| formula | symmetry | system | theory | remark | result | measured |
|---|---|---|---|---|---|---|
| CuInSnSe4 | I-4 | - | r²SCAN+rVV10 | - | volume 26.3 Å³ per atom | - |
| Ca₂YCu₂ | P4/mbm, No. 127 | - | DFT (r2SCAN) | - | mean Bader charge (Ca) 1.27 e; mean Bader charge (Y) 0.61 e; mean Bader charge (Cu) -1.58 e | - |
| double perovskite Ca₂MnReO₆ | - | - | r²SCAN+U | - | elastic constant (C46) 0.5 GPa | - |
| Sr2Pd4Ge3As | P-4m2 | - | DFT (r2SCAN) | - | states at the Fermi level per eV per atom of its element (Sr 4d) 0.37; states at the Fermi level per eV per atom of its element (Pd 4d) 0.29; states at the Fermi level per eV per atom of its element (Ge 4s) 0.055; states at the Fermi level per eV per atom of its element (Ge 4p) 0.58; states at the Fermi level per eV per atom of its element (As 4s) 0.038; states at the Fermi level per eV per atom of its element (As 4p) 0.32 | - |
| C₃H₁₀Mn₂N₂Se₂ | Cmc2₁, No. 36 | - | r²SCAN+rVV10 and HSE06 | signs depend on the cell's orientation | piezoelectric stress coefficient (e15) -0.05 C/m²; piezoelectric stress coefficient (e24) -0.03 C/m²; piezoelectric stress coefficient (e31) -0.02 C/m²; piezoelectric stress coefficient (e32) 0.00 C/m²; piezoelectric stress coefficient (e33) -0.30 C/m² | - |
| Au(111) on BaO(001) (rock salt structure) | - | - | r²SCAN+rVV10 | this method failed a lab check: a work of adhesion's change between two substrates | work of separation 0.80 J/m²; work of adhesion (at most twice the metal's surface energy) 0.80 J/m²; contact angle 110 degrees | - |
| Sc₃NiZn₂ | P4/mmm, No. 123 | - | DFT (r2SCAN) | - | field gradient Vzz (Ni) -0.25 ×10²¹ V/m²; field gradient's asymmetry (Ni) 0.00; quadrupole coupling size (Ni) 0.993 MHz; highest NQR line (Ni) 0.497 MHz; field gradient Vzz (Zn) -0.10 ×10²¹ V/m²; field gradient's asymmetry (Zn) 0.00 | - |
| Ta₂Pd₉Au | P4/mmm, No. 123 | - | DFT (r2SCAN) | - | energy of formation -0.40 eV per atom | - |
| Mn₂RhSe₄ | Cm, No. 8 | - | DFT (r2SCAN) | - | electrons per atom (filled shells, Mn 3d) 5.3; band centre from the Fermi level (filled shells, Mn 3d) -3.43 eV; electrons per atom (filled shells, Rh 4d) 8.0; band centre from the Fermi level (filled shells, Rh 4d) -2.77 eV; electrons per atom (filled shells, Se 4p) 4.6; band centre from the Fermi level (filled shells, Se 4p) -3.55 eV | - |
| C | R-3m, No. 166 | - | rVV10 | doubtful: the k-mesh, or the interpolation on it, may be too coarse; without LO-TO splitting | top optical phonon 1552 cm⁻¹ | C (diamond, Fd-3m): highest zone-centre phonon = 1332 cm⁻¹ (single crystal, T2g, Raman) |
| RbGaHf₂O₆ | P4/mmm, No. 123 | under an applied pressure of 7.5 GPa | DFT (r2SCAN) | - | lattice constant a 5.882 Å; lattice constant c 3.990 Å; density 7.314 g/cm³; mean distance to the nearest neighbour 2.042 Å; shortest distance from Ga to its first shell of neighbours 1.899 Å; longest distance from Ga to its first shell of neighbours 1.899 Å | - |
| BaNbBiO₆ | P312, No. 149 | - | r²SCAN+D3(BJ)-ATM | - | lowest optical phonon at the zone centre (negative if imaginary) 47.89 cm⁻¹; mean electronic relative permittivity 4.351; long-wavelength refractive index (mean over directions) 2.086 | - |
| YAgZn2 | Fm-3m | - | HISS+SOC | - | theoretical band gap 0.00 eV | - |
| SrZr₀.₂₅Ti₀.₇₅O₃/AgSbO₃ heterojunction on a (001) SrTiO₃ substrate | - | - | a dielectric-dependent hybrid + spin-orbit coupling | this method failed a lab check: barrier for electrons | electron barrier from the first layer into the second -2.234 eV | - |
| hexagonal ZrO | - | - | LAK | - | density of states within about 0.4 eV of the Fermi level 0.040 states/eV per atom | - |
| amorphous Si14S56Te30 | - | - | r²SCAN with HSE06's shift | a learned potential made the glass; this method failed a lab check: Tauc gap, between like materials | theoretical Tauc gap 1.068 eV | - |
| Sr₂PtSi₃ | Fmmm, No. 69 | - | DFT (r2SCAN) | - | elastic constant (C44) 37.0 GPa; elastic constant (C55) 62.6 GPa; elastic constant (C66) 36.2 GPa | - |
| SrScAu₂Ga₂ | P-3m1, No. 164 | - | DFT (PBEsol) | - | energy of formation -0.77 eV per atom | - |
| PdGaSn₃ | C2/m, No. 12 | - | DFT (r2SCAN) | - | field gradient Vzz (Pd) 0.89 ×10²¹ V/m²; field gradient's asymmetry (Pd) 0.57; quadrupole coupling size (Pd) 14.2 MHz; highest NQR line (Pd) 4.03 MHz; field gradient Vzz (Ga) 10.1 ×10²¹ V/m²; field gradient's asymmetry (Ga) 0.43 | - |
| NaInZrSe₃ | P2₁/m, No. 11 | - | DFT (r2SCAN) | - | lowest optical phonon at the zone centre (negative if imaginary) 47.53 cm⁻¹ | - |
| In2AlSb3 | I-4m2 | - | r²SCAN + spin-orbit coupling | The undoped crystal's own electrons and holes change the coefficient by 10 μV/K or more up to 10¹⁹ per cm³ at 900 K, and the second set's often at heavier doping and lower temperature too. Those values hang on the gap, and on giving electrons and holes the same relaxation time. r2SCAN usually makes a gap too narrow. HSE06 gives these bands a gap of 0.70 eV | undoped Seebeck coefficient (a, 300 K) -604 μV/K; undoped Seebeck coefficient (a, 600 K) -331 μV/K; undoped Seebeck coefficient (a, 900 K) -254 μV/K; undoped Seebeck coefficient (c, 600 K) -303 μV/K; undoped Seebeck coefficient (c, 900 K) -215 μV/K | - |
| Ti₂VGeSi₅ | C2, No. 5 | - | DFT (PBEsol) | - | elastic Debye temperature 720.9 K | - |
| Ta2NbBe9 | R-3m | - | DFT (r2SCAN) | - | unscreened plasma energy of free electrons 3.47 eV; least unscreened plasma energy over polarisations 3.04 eV; lowest plasmon 20.38 eV; plasmonic quality −ε1/ε2 at 633 nm 0.01; sunlight absorbed by an opaque piece 44 %; daylight through a 10 nm film 25 % | - |
| spinel CoCr₂O₄ | - | - | Boltzmann equation in r²SCAN+U | without scattering by spins | ratio of the best direction's lattice thermal conductivity to the worst's at 300 K by the Boltzmann equation in r2SCAN+U 1.00; lattice thermal conductivity in its worst direction at 300 K by the Boltzmann equation in r2SCAN+U 54.14 W/(m K); mean lattice thermal conductivity in r2SCAN+U at 300 K 54.14 W/(m K) | - |